C10H10Cl4OTi2 (P2_1/c) by r²SCAN+rVV10 -> electrons per atom (filled shells, O 2p) 4.8, band centre from the valence band top (filled shells, O 2p) -3.46 eV, electrons per atom (filled shells, Cl 3p) 5.4, band centre from the valence band top (filled shells, Cl 3p) -2.21 eV
C9H12ClCuN5O6 (P-1) by r²SCAN+rVV10 -> electrons per atom (filled shells, N 2p) 2.9, band centre from the valence band top (filled shells, N 2p) -5.99 eV, electrons per atom (filled shells, H 1s) 0.5, band centre from the valence band top (filled shells, H 1s) -7.09 eV, electrons per atom (filled shells, Cl 3p) 5.1, band centre from the valence band top (filled shells, Cl 3p) -3.74 eV
Sr3Th2PuAs6 (C2/m) by r²SCAN+rVV10 -> electrons per atom (filled shells, Th 6d) 2.4, electrons per atom (filled shells, Th 5f) 0.5, band centre from the valence band top (filled shells, Th 5f) -0.91 eV, electrons per atom (filled shells, Pu 6d) 2.4, electrons per atom (filled shells, Pu 5f) 5.1, band centre from the valence band top (filled shells, Pu 5f) -1.40 eV
6H-perovskite Ba4Sb2O9 (P6_3/mmc) by DFT-r2SCAN -> electrons per atom (filled shells, Ba 5p) 5.9, band centre from the valence band top (filled shells, Ba 5p) -10.77 eV, electrons per atom (filled shells, Sb 5s) 0.7, band centre from the valence band top (filled shells, Sb 5s) -6.93 eV, electrons per atom (filled shells, Sb 5p) 1.1, band centre from the valence band top (filled shells, Sb 5p) -3.69 eV
Ge3 Rh4 Sb1 Y2 (P-4m2) by DFT-r2SCAN -> electrons per atom (filled shells, Ge 4p) 2.8, band centre from the Fermi level (filled shells, Ge 4p) -3.74 eV, electrons per atom (filled shells, Sb 5s) 1.4, band centre from the Fermi level (filled shells, Sb 5s) -10.70 eV, electrons per atom (filled shells, Sb 5p) 3.2, band centre from the Fermi level (filled shells, Sb 5p) -4.42 eV
Au1 Ga2 Rh4 Zn1 (P4/mmm) by DFT-r2SCAN -> electrons per atom (filled shells, Ga 4s) 1.2, band centre from the Fermi level (filled shells, Ga 4s) -7.11 eV, electrons per atom (filled shells, Ga 4p) 2.2, band centre from the Fermi level (filled shells, Ga 4p) -3.92 eV
B2 In2 Rh6 Sn3 (P-62m) by DFT-r2SCAN -> electrons per atom (filled shells, Sn 5s) 1.3, band centre from the Fermi level (filled shells, Sn 5s) -7.82 eV, electrons per atom (filled shells, Sn 5p) 2.4, band centre from the Fermi level (filled shells, Sn 5p) -3.95 eV, electrons per atom (filled shells, B 2p) 2.3, band centre from the Fermi level (filled shells, B 2p) -4.57 eV
Bi1 In4 Mg5 (P4/mmm) by DFT-r2SCAN -> electrons per atom (filled shells, In 5s) 1.6, band centre from the Fermi level (filled shells, In 5s) -5.29 eV, electrons per atom (filled shells, In 5p) 2.7, band centre from the Fermi level (filled shells, In 5p) -2.95 eV, electrons per atom (filled shells, Bi 6s) 1.9, band centre from the Fermi level (filled shells, Bi 6s) -11.20 eV
Co1 P2 Ru1 Sc1 (I-4m2) by DFT-r2SCAN -> electrons per atom (filled shells, Sc 3d) 1.9, band centre from the Fermi level (filled shells, Sc 3d) -2.78 eV, electrons per atom (filled shells, Co 3d) 8.0, band centre from the Fermi level (filled shells, Co 3d) -2.30 eV, electrons per atom (filled shells, Ru 4d) 7.5, band centre from the Fermi level (filled shells, Ru 4d) -3.66 eV
Sb1 Se3 Sn1 (P2_1/m) by r²SCAN+rVV10 -> electrons per atom (filled shells, Se 4p) 4.4, band centre from the Fermi level (filled shells, Se 4p) -3.16 eV
Ni1 Se4 Ta2 Te1 (Cmcm) by r²SCAN+rVV10 -> electrons per atom (filled shells, Ni 3d) 8.8, band centre from the Fermi level (filled shells, Ni 3d) -2.22 eV, electrons per atom (filled shells, Ta 5d) 3.8, electrons per atom (filled shells, Te 5s) 1.8, band centre from the Fermi level (filled shells, Te 5s) -11.89 eV, electrons per atom (filled shells, Te 5p) 4.2
In3 O8 P2 (I-43d) by DFT-r2SCAN -> electrons per atom (filled shells, In 5s) 0.9, band centre from the valence band top (filled shells, In 5s) -3.83 eV, electrons per atom (filled shells, In 5p) 1.0, band centre from the valence band top (filled shells, In 5p) -3.46 eV, electrons per atom (filled shells, P 3p) 1.0, band centre from the valence band top (filled shells, P 3p) -5.69 eV